At the r²SCAN+rVV10 level, CsHgOBr in #62 shows a unit-cell volume of 449.1 Å³ and a number of formula units Z of 4.